Computed values

| Crystal | Space group | Functional | Energy above hull [meV/atom] | Cohesive energy [eV/atom] | States at Fermi level [per eV per atom] | Unenhanced Sommerfeld coefficient [mJ/(mol K²)] | Density [g/cm³] | Formation energy with spin-orbit coupling [eV/atom] |
|---|---|---|---|---|---|---|---|---|
| Ni2PSn | Pnma | r2SCAN | 0.0 | 4.38 | 0.30 | 2.84 | 7.65 | -0.393 |